Computed values

Pb3Hg5S6Se2 (space group P3m1, No. 156) by r2SCAN meta-GGA => unit cell volume (Z = 1) 480.0 Å³
C12H12ClCuN5O6 (space group P-1, No. 2) by r²SCAN+rVV10 => unit cell volume 717.8 Å³, number of atoms in the cell 74
MgGeN2 (space group R-3m, No. 166) by DFT (PBEsol) => unit cell volume (hexagonal axes, 12 atoms) 113.6 Å³
NbMo (space group Pm-3m) by MS2 => unit cell volume (Z = 1) 32.98 Å³, volume per atom 16.49 Å³
Ag2TiV2Te6 (space group C2/m, No. 12) by r²SCAN+rVV10 => unit cell volume (Z = 2) 563.4 Å³
K4BeAs2 (space group R-3m) by r2SCAN meta-GGA => unit cell volume (hexagonal axes, 21 atoms) 721.3 Å³
ThOs2B2 (space group Fddd, No. 70) by SevenNet-l3i5 (machine-learned potential) => unit cell volume (40 atoms) 612.9 Å³
HfZrO4 (space group P21/c) by PET-MAD-S 1.6 (machine-learned potential) => unit cell volume 152.3 Å³, number of atoms in the cell 12